compound & symmetry & system & theory & remark & result \\
\hline
Ir2CoScB & P4/mmm, No. 123 & - & r²SCAN & - & N(EF) 0.28 per eV per atom \\
IrMg2Ca & Pnma, No. 62 & - & r²SCAN & - & bandgap calculated with spin–orbit coupling (SOC) 0.00 eV \\
B2 PtAl & Pm-3m & start: PBEsol & G0W0@PBEsol & - & τe at 2 eV (G₀W₀, PBEsol starting point) 11.4 fs; inelastic mean free path λ for electrons at 2 eV from one-shot GW with a PBEsol starting point 9.8 nm; PBEsol+G0W0 quasiparticle lifetime of holes 2 eV below the Fermi level 5.8 fs; PBEsol+G₀W₀ inelastic mean free path (IMFP) of 2 eV holes 5.1 nm; inelastic mean free path λ for electrons at 5 eV from one-shot GW with a PBEsol starting point 3.7 nm \\
C10H14N8NiO2 & C2/m, No. 12 & - & r2SCAN+rVV10 & - & CBM effective mass 3.10 mₑ \\
YMgSc4Se8 & R3m & - & r2SCAN+rVV10 & - & nearest-neighbour bond length d(Mg–Se) 2.55 Å; nearest-neighbour bond length d(Sc–Se) 2.56 Å; nearest-neighbour bond length d(Y–Se) 2.81 Å \\
InRbAsH & P3m1, No. 156 & - & PBEsol & - & computed smallest valence-to-conduction band gap at the same k-point 0.728 eV \\
Sc2Rh3In & P4/mmm & - & r²SCAN & - & reflectivity at 450 nm 34 %; reflectivity at 550 nm 44 %; reflectivity at 633 nm 51 %; reflectivity at 650 nm 52 % \\
NbP2 & P6/mmm & - & vdW-DF3-opt2 & - & electronic density of states near the Fermi level (within about 0.2 eV) 0.673 states/eV per atom; ⟨vF⟩ 6.392 10⁵ m/s \\
ZnPdNd & P-62m, No. 189 & - & r²SCAN & - & theoretical density 8.40 g/cm³; E_hull (compound itself excluded from the hull) 12 meV per atom; density of states at the Fermi energy 0.63 per eV per atom \\
Sr2Ir(OH)8 & P21/c & - & r²SCAN & - & me* (DOS) 9.4 mₑ; electron effective density of states (Nc) at 300 K 7.2e+20 cm^-3; energy of the next same-spin conduction band above the lowest conduction band 0.00 eV; spin splitting between the conduction band edges 2.62 eV; hole effective mass mh* 14 mₑ; density-of-states mass md* for holes 13 mₑ \\
V3Pt–HfSiO4 interface & - & - & r²SCAN & a learned potential made the glass & workfunction of the detached gate metal 4.046 eV; unrelaxed work of adhesion 1.710 J m-2 \\
Al2InPd3Y3 & Amm2, No. 38 & (0 1 1) surface, terminated by a half-occupied layer of In, with YAl beneath & r²SCAN & - & WF 3.73 eV \\
V2SnSrO8 & C2/c, No. 15 & at T = 300 K & r²SCAN & - & median mean free path of heat carriers 13 nm; median group velocity vg of the heat carriers 2.5 km/s; median relaxation time τ of the heat carriers 3.9 ps \\
Ti2Al2BaO8 & P-3, No. 147 & - & r²SCAN & - & highest infrared-active longitudinal optical mode frequency 1100 cm^-1 \\
Rb2BaO2 & P21/c & (11-1) surface & r²SCAN & - & surface formation energy 0.29 J m-2 \\
Bi2AgSe3Cl & P2_1/m, No. 11 & holes & r2SCAN with spin–orbit coupling & The undoped crystal's own electrons and holes change the coefficient by 10 μV/K or more up to 10¹⁸ per cm³ at 600 K and up to 10¹⁹ at 900 K, and the second set's often at heavier doping and lower temperature too. Those values hang on the gap, and on giving electrons and holes the same relaxation time. r2SCAN usually makes a gap too narrow. HSE06 gives these bands a gap of 0.81 eV & Seebeck coefficient α for a doping density of 1e+18/cm³ at 300 K 629 μV K⁻¹; Seebeck coefficient α for a doping density of 1e+19/cm³ at 300 K 432 μV K⁻¹; Seebeck coefficient α for a doping density of 1e+20/cm³ at 300 K 240 μV K⁻¹; Seebeck coefficient α for a doping density of 1e+21/cm³ at 300 K 76 μV K⁻¹ \\